Calculated properties

Within r²SCAN, trigonal In₃Al₃P₅Bi (P3m1, #156) is found to have an energy of formation of -0.38 eV per atom. Within r2SCAN+D3, orthorhombic Ca₂CuO₃ (Immm, #71) is found to have an energy of formation of -2.47 eV per atom. Within r2SCAN+D4, trigonal LiB₂₄N₂₄ (P-31m, #162) is found to have an energy of formation of -1.35 eV per atom. YRuAl3 (Pm-3m) was studied in r²SCAN, where its energy of formation equals -0.64 eV per atom. tetragonal Ti₄WSi₅As₅ (P4/n, #85) was studied in r²SCAN, where its energy of formation equals -0.59 eV per atom. Hf2ZrCN (R3m) was studied in SCAN+rVV10 (remark: doubtful: it includes the strain energy of another functional's geometry), where its energy of formation equals -1.31 eV per atom. monoclinic ScSi₂O₆ (P2/c, #13) was studied in r²SCAN, where its energy of formation equals -3.03 eV per atom. monoclinic GaSbS₂ (P2/c, #13) was studied in BEEF-vdW, where its energy of formation equals -0.39 eV per atom.